Task: estimate the DFT (r2SCAN) result for monoclinic Ca2YRhO6 (P21/c).
Answer: ρ_calc 4.82 g/cc